Sr2GeSbAs in P21/m was studied in r²SCAN+rVV10, where its Vzz(Ge) equals -9.92 ×10²¹ V/m², its germanium electric field gradient (EFG) asymmetry parameter equals 0.55, its unsigned quadrupole coupling constant (QCC) of Ge equals 47.0 MHz, its position of the highest-frequency peak in the germanium NQR spectrum equals 7.64 MHz, its Vzz(Sb) equals -26.2 ×10²¹ V/m² and its antimony electric field gradient (EFG) asymmetry parameter equals 0.78.
Within HSE06, titanite-type CaGe₂O₅ in C2/c is found to have a calculated lowest direct bandgap of 4.65 eV and a calculated band gap with SOC of 4.63 eV.
Within r2SCAN, tetragonal Rh₄IrPt₄ in I4/mmm is found to have a calculated band gap of 0.00 eV.
Within PBEsol, orthorhombic ordered Sc₀.₂₅Al₀.₇₅N in Amm2 (at a pressure of 20 GPa) is found to have a wavenumber of the lowest-lying optical phonon at the Brillouin zone centre (negative if imaginary) of 157.6 cm⁻¹, a lattice thermal conductivity at 300 K, averaged over x, y and z of 76.72 W/(m K) and a Tr(κL)/3 at 300 K with zero isotopic mass variance of 76.78 W/(m K).
Within r²SCAN+D3(BJ)-ATM, trigonal RbCdInCl₆ in P312 is found to have a wavenumber of the lowest-lying optical phonon at the Brillouin zone centre (negative if imaginary) of 47.55 cm⁻¹, an average high-frequency dielectric constant of 2.673, an isotropically averaged refractive index n(λ → ∞) of 1.635 and a refractive index difference ne − no of -0.101.
rhombohedral Na₃PbIn₃I₈ in R-3m was studied in r²SCAN+rVV10, where its Vzz(In) equals -1.28 ×10²¹ V/m², its indium electric field gradient (EFG) asymmetry parameter equals 0.16, its unsigned quadrupole coupling constant (QCC) of In equals 23.9 MHz and its position of the highest-frequency peak in the indium NQR spectrum equals 3.98 MHz.
Within r²SCAN+rVV10, Pnma IrSi(101) on Fm-3m MgO(100) is found to have a closest atomic contact across the interface of 1.75 Å and an interfacial dipole energy of 2.09 eV.
tetragonal Mg₄FeO₅ in I4/m was studied in PBEsol+U, where its ε_inf equals 3.71, its minimum optical vibrational frequency equals 208 cm⁻¹, its highest Γ-point phonon frequency including LO–TO splitting equals 670 cm⁻¹ and its dielectric factor 1/ε∞ − 1/ε0 in the Fröhlich coupling equals 0.184.
Within r²SCAN+rVV10, monoclinic C₇H₁₂O₆ in P2₁ is found to have a ΔHf of -0.56 eV atom⁻¹.
Within r²SCAN+U, orthorhombic NbV₇F₁₆ in Immm is found to have a density ρ of 4.07 g/cm³ and an energy relative to the most stable decomposition products of 75 meV per atom.
Within MACE-MPA-0 (machine-learned potential), MnFe4Pt3Pd4 in Pmmm (remark: not the ground state) is found to have a wavenumber of the lowest-lying optical phonon at the Brillouin zone centre (negative if imaginary) of 61.83 cm⁻¹.
monoclinic Ba₄Pt₂In₃ in C2/m was studied in r2SCAN, where its unscreened Drude ħω_p equals 2.47 eV, its minimum Drude plasma frequency over polarization directions equals 1.87 eV, its lowest plasmon energy ħω_pl equals 9.24 eV, its −ε1/ε2 at 633 nm equals 0.35, its opaque-surface solar absorptance α_sol equals 45 % and its visible light transmission (VLT) through a 10 nm film equals 41 %.